DFT results

Q: What does r²SCAN+U give for K$_2$TlMoF$_6$ (space group P2$_1$/c)?
A: The V/N is 18.2 Å^3/atom.